tetragonal ordered Cd0.5Zn0.5Se [#122]
functional: r2SCAN+rVV10
vib. entropy (50 K): 13.0 J/(mol K)
vib. entropy (100 K): 32.0 J/(mol K)
vib. entropy (200 K): 60.2 J/(mol K)
vib. entropy (298 K): 78.8 J/(mol K)
vib. entropy (600 K): 112.8 J/(mol K)
vib. entropy (1000 K): 138.2 J/(mol K)

monoclinic bismuth(III) selenite (Bi2(SeO3)3) [#14]
functional: r2SCAN
vib. entropy (50 K): 46 J/(mol K)
vib. entropy (100 K): 125 J/(mol K)
vib. entropy (200 K): 256 J/(mol K)
vib. entropy (298 K): 357 J/(mol K)
vib. entropy (600 K): 568 J/(mol K)
vib. entropy (1000 K): 738 J/(mol K)
expt.: Bi2(SeO3)3 (phase not stated): standard entropy = 392 J/(mol K) (298.15 K, uncertainty 38, not a recommended value, decomposition vapour pressure)